Simulation summary

crystal  space group  functional  D$_{calc}$ [g/cm^3]  signed distance to the hull of all other phases (positive above) [meV/atom]  E$_{coh}$ [eV per atom]  density of states at the Fermi energy [per eV per atom]
Sc2P3  Pmn21  r2SCAN meta-GGA  3.26  69  4.93  0.10